Computed values

When elpasolite Cs₂NaInF₆ is calculated with HSE06 hybrid DFT, the high-frequency dielectric constant is 2.18, the lowest zone-center optical phonon frequency is 71 1/cm and the highest Γ-point phonon frequency including LO–TO splitting is 477 1/cm.